Calculated properties

Formula & Symmetry & Functional & Remark & Magnetic moment [μB per formula unit] \\
\hline
Sr2ZrTi(BO3)4 & R-3 & DFT-r2SCAN & - & 0.00 \\
Rb2NbVBr6 & P-3m1 & r2SCAN+rVV10 & - & 0.00 \\
magnesium chromite & Cmcm & SCAN & in its own antiferromagnetic order & 0.00 \\
PtFe & R-3m & DFT-PBE & - & 3.16 \\
CuO2Br & R-3m & OFR2 & another spin order may be lower & 0.83 \\
Nb3Ru6MnFe2 & Immm & DFT-HSE06 & another spin order may be lower & 14.59 \\
Sr2MnZn2As2O2 & I4/mmm & DFT-r2SCAN & - & 0.00 \\
ThTeIF & P2_1/m & r2SCAN+D4 & - & 0.00 \\
copper difluoride & P4_2/mnm & mTASK & not the ground state & 0.00 \\
CdTeF6 & R-3 & DFT-r2SCAN & - & 0.00 \\
Y5Se6S2 & P4_332 & DFT-r2SCAN & - & 0.00 \\
Mn2Co3Tl & Cmmm & DFT-r2SCAN & another spin order may be lower & 11.27 \\